First-principles data

We ran r2SCAN meta-GGA on LiScGeO4 (Pnma) and found that its rms displacement u_rms of Ge along [100] at T = 298 K is 0.066 Å, its rms displacement of Ge along the b axis at 298 K is 0.072 Å, its rms displacement of Ge along c at 298 K is 0.062 Å, its rms displacement u_rms of O along [100] at T = 298 K is 0.089 Å, its rms displacement of O along the b axis at 298 K is 0.091 Å and its rms displacement of O along c at 298 K is 0.081 Å.

We ran r2SCAN meta-GGA on MgV2Se4 (C2/m) and found that its B/G is 1.64, its longitudinal elastic wave velocity (v_l) is 4.78 km/s, its v_t is 2.77 km/s, its mean sound velocity v_m is 3.08 km/s, its Θ_D is 334 K and its amorphous limit of the lattice thermal conductivity is 0.77 W/mK.

We ran r2SCAN meta-GGA on γ2-Mn5Al8 (R3m) and found that its g(E_F) is 0.41 per eV per atom.

We ran r2SCAN meta-GGA on Y4Ag2AuAl (R-3m) and found that its ε_1 at 633 nm is -0.73 and its imaginary permittivity ε″ at 633 nm is 12.

When CaPdBi2 (Cmcm) is calculated with r²SCAN+rVV10, the atomic volume is 25.7 Å³/atom.

We ran r²SCAN+rVV10 on PdAuTe4 (C2/m) and found that its L* value is 91, its redness (a*) is -1, its b* is 5 and its CIELAB chroma is 5.

We ran optPBE-vdW on MgZn2Se3 (I-4m2) and found that its lowest zone-centre optic mode frequency (negative when imaginary) is 69.18 cm^-1.

We ran r2SCAN meta-GGA on CaAl2As2 (R-3m) and found that its static ε_r is 14.6.

When HfVSe4 (C2/m) is calculated with r²SCAN+rVV10, the C46 is -7.2 GPa.

When a (0 0 1) slab of Be2GeSiAs4 (I-4) (top layer half a layer of As, then BeSi, from the bulk band edges) is calculated with HSE06 hybrid DFT, the E_vac − E_CBM is 4.46 eV.

When Bi2MgO6 (110) with a LuPd (110) overlayer is calculated with r²SCAN+rVV10 (remark: this method failed a lab check: work of separation), the work of interfacial separation is 6.46 J/m^2.

When CsCrSn2Br8 (P-1) is calculated with r²SCAN+U+rVV10, the enthalpy of formation is -1.10 eV per atom.

When Ba3In2Sb4 (C2/c) is calculated with r²SCAN+rVV10, the ΔE_hull is 13 meV per atom, the atomisation energy per atom is 3.50 eV per atom, the mass density is 5.47 g/cc and the SOC-corrected formation energy is -0.935 eV per atom.

When CaZr2IrO8 (Cmmm) is calculated with HSE06 hybrid DFT, the calculated band-gap energy is 1.71 eV.

When CaLaGa2 (P4/mmm) is calculated with r2SCAN meta-GGA, the hyperbolic bandwidth is 0.00 eV and the mean interband ε″ (800–2500 nm) is 28.

When a Zr atom occupying a W lattice site (ZrW) in W2B (I4/mcm) (1 in 16) is calculated with HSE06 hybrid DFT, the near-Fermi-level density of states (DOS, window half-width ≈ 0.4 eV) is 0.396 states/eV per atom.

When BeZn3SeTe2S (Pmm2) is calculated with DFT (PBEsol) (remark: doubtful), the static ε_r is 10.3.

We ran r²SCAN+D3(BJ) on Pt3TaTeSe7 (Pm) and found that its enthalpy of formation is -0.50 eV per atom.

We ran r2SCAN meta-GGA on SrLaGa2 (P2_1/m) and found that its calculated band-gap energy is 0.00 eV.

When MgMn4Si8O22 (P1) is calculated with r²SCAN+U, the density of states effective mass for electrons is 11 mₑ, the N_C (300 K) is 8.8e+20 per cm³, the CB1–CB2 separation within the CBM spin channel is 0.03 eV, the effective hole mass is 9.4 mₑ, the valence-band density-of-states effective mass is 9.8 mₑ and the valence-band effective DOS at 300 K is 7.7e+20 per cm³.

When NaLaTiO4 (P4/nmm) is calculated with r2SCAN meta-GGA, the C11 is 217 GPa, the C12 is 68.8 GPa, the C13 is 96.6 GPa, the C33 is 154 GPa, the C44 is 51.7 GPa and the C66 is 76.0 GPa.

When LaGa4 (Imma) is calculated with r2SCAN meta-GGA, the La 5d partial density of states at the Fermi level per eV per La atom is 0.42, the La 4f partial density of states at the Fermi level per eV per La atom is 0.16, the Ga 4s partial density of states at the Fermi level per eV per Ga atom is 0.091 and the Ga 4p partial density of states at the Fermi level per eV per Ga atom is 0.27.

When RuSbO4 (I4_1md) is calculated with r2SCAN meta-GGA, the B/G is 2.25, the longitudinal elastic wave velocity (v_l) is 7.19 km/s, the v_t is 3.80 km/s, the mean sound velocity v_m is 4.25 km/s, the Θ_D is 565 K and the amorphous limit of the lattice thermal conductivity is 1.6 W/mK.

We ran HSE06 hybrid DFT on VO (Pmmn) (temperature: 300) (remark: without scattering by spins) and found that its HSE06 BTE lattice thermal conductivity κ_L in the best-conducting direction at 300 K is 67.70 W/mK, its direction-averaged LTC in the isotopically pure limit at 300 K (phonon BTE at the HSE06 level) is 58.37 W/mK, its BTE-calculated a-axis lattice thermal conductivity κ_L at T = 300 K at the HSE06 level is 67.70 W/mK, its κ_L along b at 300 K (BTE, HSE06) is 57.92 W/mK and its c-axis κ_l at T = 300 K obtained by solving the BTE at the HSE06 level is 49.38 W/mK.

We ran DFT-LDA on Nb2MoCu (P4/mmm) and found that its calculated band-gap energy is 0.00 eV.

When amorphous Hf51Si37Al12 oxide is calculated with r²SCAN+rVV10 (remark: a learned potential made the glass), the ρ is 6.141 g/cc, the E is 105.918 GPa, the average number of nearest neighbors per cation is 5.173, the mean bond length is 1.930 Å and the formation energy per atom is -3.354 eV per atom.

We ran HSE06 hybrid DFT on Sb in place of P at the interface of Au(001) on InP(001) (1.43×10¹⁴ per cm²) (remark: an idealized interface; the same calculation in r2SCAN failed its lab check on Si and Ge) and found that its relative energy (P site in bulk-like InP vs. main interface site) is 0.20 eV, its site energy w.r.t. the main interface site (substituting for P, 4th InP atomic layer) is 0.17 eV and its solute energy relative to the main interface site (substituted for P, second atomic layer on the InP side) is 0.00 eV.

We ran rVV10 on Hf2S3Se (C2/m) and found that its lowest zone-centre optic mode frequency (negative when imaginary) is 42.46 cm^-1.

When ScIr3Si7 (R-3c) is calculated with r2SCAN meta-GGA, the closest Ir–Si contact distance is 2.42 Å and the closest Sc–Ir contact distance is 3.04 Å.

When Pd2Pt12B5 (C2/m) is calculated with r2SCAN meta-GGA, the mean atoms-in-molecules (AIM) charge on Pd is 0.05 e, the mean atoms-in-molecules (AIM) charge on Pt is -0.20 e and the mean atoms-in-molecules (AIM) charge on B is 0.46 e.

We ran r2SCAN meta-GGA on Pt3Rh3Mg4In2 (Pmma) (2 + 2 superlattice) and found that its calculated band-gap energy is 0.00 eV.

We ran r2SCAN meta-GGA on a (01-12) slab of Y3N2S (P-3m1) and found that its electron work function is 1.79 eV.